r2SCAN gives Zn2SiO4 in Fd-3m a unit cell volume (56 atoms) of 539.8 Å³ and a volume per atom of 9.640 Å³. r2SCAN gives InAlNSb in P3m1 a unit cell volume of 86.51 Å³ and a number of formula units Z of 1. MACE-MPA-0 (machine-learned potential) gives Fe4CSi3 in R3 a unit cell volume (hexagonal axes, 24 atoms) of 237.5 Å³. PBEsol predicts that sphalerite ZnTe has a unit cell volume of 223.9 Å³, a number of formula units Z of 4 and a volume per atom of 27.98 Å³. r2SCAN gives CdGaSbS in R3m a unit cell volume (hexagonal axes, Z = 3) of 325.9 Å³ and a volume per atom of 27.16 Å³. PET-MAD-S 1.6 (machine-learned potential) predicts that Al2S2Se in I41md has a unit cell volume (20 atoms) of 491.8 Å³ and a volume per atom of 24.59 Å³. r2SCAN+rVV10 gives Na2SnN2 in P-3m1 a unit cell volume of 81.20 Å³, a number of atoms in the cell of 5 and a volume per atom of 16.24 Å³. r2SCAN gives TaNbGaC in P-3m1 a unit cell volume (8 atoms) of 114.4 Å³. r2SCAN predicts that Ge2WO5 in P-1 has a unit cell volume of 376.6 Å³ and a number of formula units Z of 4. rVV10 gives SnW3Se8 in P-3m1 a unit cell volume of 283.4 Å³, a number of atoms in the cell of 12 and a volume per atom of 23.61 Å³. r2SCAN+U+rVV10 predicts that AgVNO5 in Cmmm has a unit cell volume of 488.3 Å³, a number of atoms in the cell of 32 and a volume per atom of 15.26 Å³. PBE gives EuGe2 in P6/mmm a unit cell volume of 70.86 Å³ and a number of formula units Z of 1.